Computed values

r2SCAN+SOC gives MnZn5 in P4/mmm a net spin magnetization of 0.47 T.

r2SCAN+SOC predicts that TiWCr in I4mm has a net spin magnetization of 0.05 T.

r2SCAN+SOC gives CuNi8Pt2 in C2/m a net spin magnetization of 0.60 T.

r2SCAN+SOC gives AlNiPdPt in Pmmm a net spin magnetization of 0.17 T.

r2SCAN+SOC gives Br6KMoNa in P-31c a net spin magnetization of 0.08 T.

r2SCAN+SOC predicts that Ni5Pd3 in P4/mmm has a net spin magnetization of 0.54 T.

r2SCAN+SOC gives Co4PtRh in Cmcm a net spin magnetization of 1.47 T.

r2SCAN+SOC gives MnNiPdS4 in Imma a net spin magnetization of 0.24 T.

r2SCAN+SOC predicts that C4FeLa3 in C2/m has a net spin magnetization of 0.06 T.